Computed values

Within r²SCAN, TaMoGaC (space group P-6m2) is found to have a magnitude of CQ(Mo) of 0.186 MHz, a highest Mo NQR frequency of 0.056 MHz, a Vzz(C) of 0.06 ×10²¹ V/m² and a C quadrupolar asymmetry parameter ηQ of 0.00.
RaSiAs₂ (space group I-42d) was studied in r2SCAN+rVV10, where its magnitude of CQ(As) equals 116 MHz and its highest As NQR frequency equals 63.4 MHz.
Within r2SCAN+rVV10, C₁₆H₁₀BrN₄O₃Re (space group P-1) is found to have a magnitude of CQ(Br) of 220 MHz and a highest Br NQR frequency of 110 MHz.
Within r²SCAN, LaMgAg₂In₂ (space group P-3m1) is found to have a magnitude of CQ(Mg) of 1.13 MHz, a highest Mg NQR frequency of 0.340 MHz, a Vzz(Ag) of 3.11 ×10²¹ V/m², an Ag quadrupolar asymmetry parameter ηQ of 0.00, a Vzz(In) of 6.80 ×10²¹ V/m² and an In quadrupolar asymmetry parameter ηQ of 0.00.
Within r²SCAN, Cr₂CoB₂ (space group Cmmm) is found to have a magnitude of CQ(Co) of 26.5 MHz, a highest Co NQR frequency of 5.68 MHz and a Vzz(B) of -0.02 ×10²¹ V/m².
La2Pd4Zn5 (space group Fmmm) was studied in r²SCAN, where its magnitude of CQ(Pd) equals 65.4 MHz and its highest Pd NQR frequency equals 18.0 MHz.
Within r²SCAN, NbGe2 (space group P6422) is found to have a magnitude of CQ(Ge) of 41.7 MHz and a highest Ge NQR frequency of 6.69 MHz.
C₃H₈BrNPd (space group P2₁/c) was studied in r2SCAN+rVV10, where its magnitude of CQ(Br) equals 170 MHz and its highest Br NQR frequency equals 85.5 MHz.
Within r²SCAN, BaCrN₃ (space group P2₁/m) is found to have a magnitude of CQ(Cr) of 2.99 MHz and a highest Cr NQR frequency of 1.53 MHz.
Ca3Hf3TaN8 (space group R-3m) was studied in r²SCAN, where its magnitude of CQ(Hf) equals 830 MHz, its highest Hf NQR frequency equals 177 MHz, its Vzz(Ta) equals 15.6 ×10²¹ V/m², its Ta quadrupolar asymmetry parameter ηQ equals 0.00, its magnitude of CQ(Ta) equals 1197 MHz and its highest Ta NQR frequency equals 257 MHz.
Ca2La3Ni2 (space group C2/m) was studied in r²SCAN, where its magnitude of CQ(Ni) equals 11.5 MHz and its highest Ni NQR frequency equals 6.30 MHz.
Within r²SCAN, NaLiReCl₆ (space group P-31c) is found to have a magnitude of CQ(Li) of 0.012 MHz, a highest Li NQR frequency of 0.006 MHz, a Vzz(Re) of -0.23 ×10²¹ V/m², a Re quadrupolar asymmetry parameter ηQ of 0.07, a magnitude of CQ(Re) of 10.7 MHz and a highest Re NQR frequency of 3.22 MHz.
Within r2SCAN+rVV10, CsSmS2 (space group R-3m) is found to have a magnitude of CQ(S) of 0.152 MHz and a highest S NQR frequency of 0.076 MHz.
Within r2SCAN+rVV10, Ba2IrGa2 (space group R-3m) is found to have a magnitude of CQ(Ga) of 39.4 MHz and a highest Ga NQR frequency of 19.7 MHz.
Within r²SCAN, Na₂BO₂(OH) (space group Pnma) is found to have a magnitude of CQ(B) of 2.55 MHz and a highest B NQR frequency of 1.33 MHz.
Mg₂In₂Se₅ (space group P-3m1) was studied in r2SCAN+rVV10, where its magnitude of CQ(In) equals 192 MHz and its highest In NQR frequency equals 32.1 MHz.
Within r²SCAN, Zr4NiGe (space group P4/mcc) is found to have a magnitude of CQ(Ni) of 8.89 MHz, a highest Ni NQR frequency of 4.44 MHz, a Vzz(Ge) of 13.4 ×10²¹ V/m², a Ge quadrupolar asymmetry parameter ηQ of 0.00, a magnitude of CQ(Ge) of 63.4 MHz and a highest Ge NQR frequency of 10.6 MHz.
Within r2SCAN+rVV10, Rb2SrCd2S4 (space group C2/m) is found to have a magnitude of CQ(Sr) of 59.0 MHz, a highest Sr NQR frequency of 9.81 MHz, a Vzz(Cd) of -7.76 ×10²¹ V/m² and a Cd quadrupolar asymmetry parameter ηQ of 0.55.
ScRuGa (space group P-62m) was studied in r²SCAN, where its magnitude of CQ(Ru) equals 51.3 MHz and its highest Ru NQR frequency equals 15.3 MHz.
Ti2RuPd (space group P4/mmm) was studied in r²SCAN, where its magnitude of CQ(Ru) equals 36.7 MHz, its highest Ru NQR frequency equals 11.0 MHz, its Vzz(Pd) equals -0.95 ×10²¹ V/m², its Pd quadrupolar asymmetry parameter ηQ equals 0.00, its magnitude of CQ(Pd) equals 15.2 MHz and its highest Pd NQR frequency equals 4.55 MHz.
ZnIn₂VO₆ (space group P1) was studied in r2SCAN+U, where its magnitude of CQ(V) equals 8.65 MHz and its highest V NQR frequency equals 1.84 MHz.
Within r2SCAN+U, Li₄BiNiO₆ (space group C2) is found to have a magnitude of CQ(Ni) of 31.6 MHz and a highest Ni NQR frequency of 15.8 MHz.
C20H12CuN2O4 (space group P21/c) was studied in r2SCAN+rVV10, where its magnitude of CQ(Cu) equals 28.1 MHz and its highest Cu NQR frequency equals 14.2 MHz.
Within r2SCAN+rVV10, C36H36N2O3Zn (space group C2) is found to have a magnitude of CQ(Zn) of 26.1 MHz and a highest Zn NQR frequency of 7.81 MHz.
Within r²SCAN, TiCrGe (space group I4/mmm) is found to have a magnitude of CQ(Cr) of 3.76 MHz, a highest Cr NQR frequency of 1.89 MHz, a Vzz(Ge) of 0.27 ×10²¹ V/m², a Ge quadrupolar asymmetry parameter ηQ of 0.00, a magnitude of CQ(Ge) of 1.30 MHz and a highest Ge NQR frequency of 0.217 MHz.
Within r2SCAN+rVV10, C9H11NOS (space group P-1) is found to have a magnitude of CQ(N) of 3.78 MHz, a highest N NQR frequency of 3.25 MHz, a Vzz(S) of 22.6 ×10²¹ V/m², a S quadrupolar asymmetry parameter ηQ of 0.92, a magnitude of CQ(S) of 37.9 MHz and a highest S NQR frequency of 21.5 MHz.
NaSrAuSe₂ (space group P2/c) was studied in r2SCAN+rVV10, where its magnitude of CQ(Sr) equals 20.1 MHz, its highest Sr NQR frequency equals 3.34 MHz, its Vzz(Se) equals 22.8 ×10²¹ V/m² and its Se quadrupolar asymmetry parameter ηQ equals 0.07.
Within r²SCAN, ZrCuZn₂ (space group Cmcm) is found to have a magnitude of CQ(Cu) of 4.73 MHz, a highest Cu NQR frequency of 2.69 MHz, a Vzz(Zn) of 2.54 ×10²¹ V/m², a Zn quadrupolar asymmetry parameter ηQ of 0.29, a magnitude of CQ(Zn) of 7.50 MHz and a highest Zn NQR frequency of 2.21 MHz.
Ba₂Zn₄GaSi₃ (space group P-4m2) was studied in r²SCAN, where its magnitude of CQ(Ga) equals 42.9 MHz and its highest Ga NQR frequency equals 21.5 MHz.
Mg₂GaSn₃ (space group P4/mmm) was studied in r²SCAN, where its magnitude of CQ(Ga) equals 7.39 MHz and its highest Ga NQR frequency equals 3.70 MHz.
Within r²SCAN, CsNaNbF₆ (space group P-31c) is found to have a magnitude of CQ(Na) of 1.93 MHz, a highest Na NQR frequency of 0.963 MHz, a Vzz(Nb) of -13.9 ×10²¹ V/m², a Nb quadrupolar asymmetry parameter ηQ of 0.00, a magnitude of CQ(Nb) of 108 MHz and a highest Nb NQR frequency of 18.0 MHz.
Sr₆YSc(BO₃)₆ (space group R-3) was studied in r²SCAN, where its magnitude of CQ(B) equals 2.63 MHz and its highest B NQR frequency equals 1.33 MHz.